DFT results

hexagonal Zr₃RhPd₂Zn₃ in No. 189 was studied in DFT (r2SCAN), where its first-neighbor distance r(Rh–Zn) equals 2.62 Å, its first-neighbor distance r(Pd–Zn) equals 2.65 Å and its first-neighbor distance r(Zr–Rh) equals 2.78 Å.